Simulation summary

VTaSe4 (P2/c, monoclinic) by PBEsol+DMFT -> electronic heat capacity coefficient γ 17.646 mJ/(mol K²)
Nb2WMo (P4/mmm) by PBEsol+DMFT -> electronic heat capacity coefficient γ 5.504 mJ/(mol K²)
Co2Rh4Ni5 (P-1) by PBEsol+DMFT -> electronic heat capacity coefficient γ 114.3 mJ/(mol K²)
Fe4PtNi (Cmmm), -1.6% biaxial strain in the (001) plane by PBEsol+DMFT -> electronic heat capacity coefficient γ 101.28 mJ/(mol K²)
IrRu3 (P63/mmc, hexagonal) by PBEsol+DMFT -> electronic heat capacity coefficient γ 8.352 mJ/(mol K²)
CoNi5 (P-62m), +2% biaxial strain in the (0001) plane by PBEsol+DMFT -> electronic heat capacity coefficient γ 155.64 mJ/(mol K²)
TiRhCu2 (I4/mmm, tetragonal), uniaxially strained by -3% along [100] by PBEsol+DMFT -> electronic heat capacity coefficient γ 4.108 mJ/(mol K²)
Fe3Sn (P63/mmc, hexagonal), uniaxially strained by +0.5% along [1-100] by PBEsol+DMFT -> electronic heat capacity coefficient γ 144.68 mJ/(mol K²)
B19 TiPt, +2% (100) biaxial strain by PBEsol+DMFT -> electronic heat capacity coefficient γ 6.620 mJ/(mol K²)
CoCu2 (P-3m1, trigonal), +1.5% (0001) biaxial strain by PBEsol+DMFT -> electronic heat capacity coefficient γ 29.577 mJ/(mol K²)
TaFe4Hg (F-43m, cubic), at the lattice parameters of TaFe4Zn by PBEsol+DMFT -> electronic heat capacity coefficient γ 61.62 mJ/(mol K²)
NbRu2Li (Fm-3m, cubic) by PBEsol+DMFT -> electronic heat capacity coefficient γ 9.292 mJ/(mol K²)
RuPt2AgCu4 (R-3m, rhombohedral) by PBEsol+DMFT -> electronic heat capacity coefficient γ 30.184 mJ/(mol K²)
Co4Ni4N (I4/mmm, tetragonal), uniaxially strained by +3.6% along [001] by PBEsol+DMFT -> electronic heat capacity coefficient γ 137.97 mJ/(mol K²)
PdCuPO (P4/nmm, tetragonal) by PBEsol+DMFT -> electronic heat capacity coefficient γ 9.584 mJ/(mol K²)
Hf2Nb2CN3 (Pmmm, orthorhombic) by PBEsol+DMFT -> electronic heat capacity coefficient γ 7.840 mJ/(mol K²)
WPtPd (Imm2, orthorhombic) by PBEsol+DMFT -> electronic heat capacity coefficient γ 4.017 mJ/(mol K²)
YRu (P63/mmc, hexagonal) by PBEsol+DMFT -> electronic heat capacity coefficient γ 2.134 mJ/(mol K²)
Cu2VTeS3 (Cm, monoclinic) by PBEsol+DMFT -> electronic heat capacity coefficient γ 11.655 mJ/(mol K²)
(001)-oriented FeRh2Al8 surface (Immm, orthorhombic), t_film = 10.7 Å by PBEsol+DMFT (remark: not the ground state) -> electronic heat capacity coefficient γ 19.62 mJ/(mol K²)
Zr2TiAu (P4/mmm, tetragonal) by PBEsol+DMFT -> electronic heat capacity coefficient γ 9.812 mJ/(mol K²)
Li2RhGa (F-43m, cubic), +1.2% (001) biaxial strain by PBEsol+DMFT -> electronic heat capacity coefficient γ 3.192 mJ/(mol K²)
Co5Ga4Al (P4/mmm, tetragonal) by PBEsol+DMFT -> electronic heat capacity coefficient γ 14.53 mJ/(mol K²)
ZrWCoSi2 (I-4m2, tetragonal), +1.5% (001) biaxial strain by PBEsol+DMFT -> electronic heat capacity coefficient γ 19.685 mJ/(mol K²)
Fe2Al (I4/mmm, tetragonal) by PBEsol+DMFT -> electronic heat capacity coefficient γ 61.86 mJ/(mol K²)
NiVO4 (P2/c, monoclinic), under an applied pressure of 1.5 GPa by PBEsol+DMFT -> electronic heat capacity coefficient γ 30.942 mJ/(mol K²)
Zr6FeCo5 (Cmmm, orthorhombic) by PBEsol+DMFT -> electronic heat capacity coefficient γ 62.41 mJ/(mol K²)
BaCaNi (P21/m, monoclinic), +2% strain along the [100] axis, no transverse cell relaxation by PBEsol+DMFT -> electronic heat capacity coefficient γ 4.110 mJ/(mol K²)
B2 rhodium aluminide (RhAl) (Pm-3m, cubic), +2% strain along the [110] axis, no transverse cell relaxation by PBEsol+DMFT -> electronic heat capacity coefficient γ 1.274 mJ/(mol K²)
(001)-oriented ScMnGe surface (I4/mmm, tetragonal), t_film = 6.7 Å by PBEsol+DMFT -> electronic heat capacity coefficient γ 31.62 mJ/(mol K²)
Ti3Co2Cu (P4/mmm, tetragonal), +1.5% (001) biaxial strain by PBEsol+DMFT -> electronic heat capacity coefficient γ 20.868 mJ/(mol K²)
Fe3Sn2 (R-3m, rhombohedral), under an applied pressure of 1.5 GPa by PBEsol+DMFT -> electronic heat capacity coefficient γ 114.20 mJ/(mol K²)